[DFT (LDA)] bcc W: volume of the conventional unit cell (2 atoms) = 30.78 Å³
[DFT-r2SCAN] orthorhombic FeIr₂Mn₃ in Amm2: cell volume (Z = 2) = 163.0 Å³
[DFT-r2SCAN] In6As5Sb in P-4m2: unit-cell volume = 355.0 Å³, number of formula units Z = 1
[DFT-r2SCAN] tetragonal In₃Ru in P4₂/mnm: unit cell volume = 359.8 Å³, number of formula units Z = 4
[optB88-vdW] rhombohedral Hf₃S₅Se in R3: volume of the unit cell (hexagonal axes) = 607.5 Å³, number of atoms in the cell = 27, volume per atom = 22.50 Å³
[DFT-HSE06] tetragonal GaPPt₅ in P4/mmm: unit cell volume = 104.7 Å³, number of formula units Z = 1
[DFT-r2SCAN] orthorhombic OTi₂ in Cmcm: conventional cell volume (12 atoms) = 143.8 Å³
[DFT-HSE06] trigonal CuNiRu in P3m1: cell volume V = 36.36 Å³, number of formula units Z = 1
[SevenNet-0+D3(BJ) (machine-learned potential)] In6AlPAs6 in Cm: volume of the conventional unit cell = 756.4 Å³, number of atoms in the cell = 28, volume per atom = 27.01 Å³
[DFT-r2SCAN] orthorhombic Ge₄Mn₃NiY₂ in C222 (remark: doubtful: the cell isn't fully relaxed): unit-cell volume (20 atoms) = 338.2 Å³
[SevenNet-l3i5 (machine-learned potential)] rhombohedral LiNaNb₂O₆ in R3: conventional cell volume (hexagonal axes) = 359.4 Å³, number of atoms in the cell = 30, volume per atom = 11.98 Å³
[DFT-PBE] cubic As₃Ga₄Sb in P4̄3m: unit cell volume (8 atoms) = 203.8 Å³, volume per atom = 25.47 Å³
[DFT-PBEsol] tetragonal CuK₂RbSe₂ in I4/mmm: unit-cell volume = 448.3 Å³, number of atoms in the cell = 12
[DFT-r2SCAN] triclinic AsIn₂P in P1: conventional cell volume (8 atoms) = 216.6 Å³
[PET-MAD-S 1.6 (machine-learned potential)] TaNbWMo in P4/nmm: cell volume = 134.9 Å³, number of formula units Z = 2
[DFT-r2SCAN] rhombohedral Cr₃MgS₈V in R3m: unit cell volume (hexagonal axes, Z = 3) = 733.2 Å³